Computed values

1. rhombohedral Zr2CO [R-3m, No. 166]: GGA-PBEsol volume of the conventional unit cell (hexagonal axes, Z = 3) 148.1 Å³